DFT results

PBE gives silver cobalt oxide (#123) (remark: not the ground state) a unit cell volume (Z = 1) of 45.89 Å³ and a volume per atom of 11.47 Å³.
r2SCAN gives L12 titanium trialuminide a volume of the unit cell (Z = 1) of 61.80 Å³.
PET-OMAD-S+D3(BJ) (machine-learned potential) predicts that NaInGeS4 (#82) has a unit cell volume of 344.3 Å³, a number of atoms in the cell of 14 and a volume per atom of 24.59 Å³.
PBEsol gives LiPbIrH6 (#216) a unit cell volume (Z = 4) of 377.4 Å³.
r2SCAN gives WAl12 (#204) a cell volume V (Z = 2) of 428.5 Å³.
PBEsol predicts that ThZrB4 (P6/mmm) has a unit cell volume of 69.36 Å³, a number of atoms in the cell of 6 and a volume per atom of 11.56 Å³.
r2SCAN predicts that RuCu3 (Cmmm) has a conventional cell volume (Z = 2) of 97.26 Å³.
PET-OMat-S (machine-learned potential) gives Co2WSi2 (I4/mmm) a volume of the conventional unit cell (10 atoms) of 123.8 Å³.
LDA gives Pb2MgSe2Te (#139) a volume of the conventional unit cell (12 atoms) of 319.6 Å³.
PET-OMat-S (machine-learned potential) gives WCrN2 (#146) a unit cell volume (hexagonal axes, Z = 9) of 333.5 Å³ and a volume per atom of 9.264 Å³.
MACE-MPA-0 (machine-learned potential) gives TiTaC2 (#166) a volume of the conventional unit cell (hexagonal axes, Z = 3) of 128.0 Å³.
r2SCAN gives hafnium digermanide (#191) a unit cell volume of 55.59 Å³ and a number of atoms in the cell of 3.
r2SCAN predicts that scheelite-type calcium selenate has a unit cell volume (Z = 4) of 297.1 Å³.
r2SCAN+U predicts that SnV6O12 (#2) has a cell volume of 193.2 Å³ and a number of atoms in the cell of 19.
PBEsol gives LaAg (#221) a cell volume V (Z = 1) of 52.91 Å³ and a volume per atom of 26.45 Å³.
PET-OMat-S (machine-learned potential) gives CaCu2Si2 (#139) a unit cell volume (Z = 2) of 163.0 Å³.
r2SCAN predicts that BaCaN4 (#5) has a unit cell volume of 186.5 Å³ and a number of formula units Z of 2.
HSE06 gives InAl2N3 (#44) a unit cell volume (12 atoms) of 142.2 Å³.
SevenNet-0 (machine-learned potential) gives Zr2S3 (#12) a conventional cell volume (Z = 4) of 413.0 Å³ and a volume per atom of 20.65 Å³.
r2SCAN+rVV10 predicts that CaPdCu (#62) has a unit cell volume (12 atoms) of 224.6 Å³.
HSEsol gives Sr2CuO2Br2 (#139) a cell volume V (Z = 2) of 273.1 Å³ and a volume per atom of 19.51 Å³.
HSE06 gives MgHfIrGa (#216) a unit-cell volume (16 atoms) of 257.2 Å³ and a volume per atom of 16.08 Å³.
PBE gives Li4AgCuBi2 (R3m) a unit cell volume (hexagonal axes) of 449.9 Å³, a number of atoms in the cell of 24 and a volume per atom of 18.75 Å³.
PBEsol predicts that ZnCSe3 (#167) has a unit cell volume (hexagonal axes, 30 atoms) of 595.3 Å³.
r2SCAN gives rutile niobium dioxide a cell volume of 70.62 Å³ and a number of atoms in the cell of 6.
r2SCAN+rVV10 gives Sn2TeCl2 (#164) a unit cell volume (Z = 1) of 149.7 Å³.
PBEsol+D3(BJ) predicts that AgInP2Se5S (#1) has a unit cell volume of 221.0 Å³ and a number of formula units Z of 1.
r2SCAN gives BaMn3CuAs3 (Cmmm) a unit-cell volume of 665.9 Å³ and a number of atoms in the cell of 32.
PET-OMAD-S (machine-learned potential) gives InB4PSbAs3 (#1) a unit cell volume (10 atoms) of 160.8 Å³.
r2SCAN+rVV10 predicts that Bi2MnSe4 (C2/m) has a unit cell volume of 739.2 Å³ and a number of atoms in the cell of 28.
WC gives Rb2Sn2AsBi (#156) a conventional cell volume of 219.0 Å³ and a number of atoms in the cell of 6.
r2SCAN gives Ba32Y15CuO48F16 (#8) a unit cell volume of 4133 Å³, a number of atoms in the cell of 224 and a volume per atom of 18.45 Å³.